First-principles data

TiGeO3 (R-3) was studied in phonons at Γ and the response to a field (r2SCAN+rVV10), where its static dielectric constant ε_s (AMSET input) equals 25.6 and its effective polar optical phonon energy equals 77 meV.
Within phonons at Γ and the response to a field (r2SCAN), Hg2ZnS3 (Cmc21) is found to have a static dielectric constant ε_s (AMSET input) of 15.6 and an effective polar optical phonon energy of 25 meV.
Cu2SiTe3 (Cc) was studied in phonons at Γ and the response to a field (r2SCAN+rVV10), where its static dielectric constant ε_s (AMSET input) equals 15.6 and its effective polar optical phonon energy equals 28 meV.
Within phonons at Γ and the response to a field (r2SCAN+rVV10), Sc2OSe2 (C2/m) (temperature: 300, carriers: electrons, doping: 19) is found to have a static dielectric constant ε_s (AMSET input) of 19.5 and an effective polar optical phonon energy of 43 meV.
Sc4C3 (I-43d) was studied in phonons at Γ and the response to a field (r2SCAN+rVV10), where its static dielectric constant ε_s (AMSET input) equals 51.1 and its effective polar optical phonon energy equals 54 meV.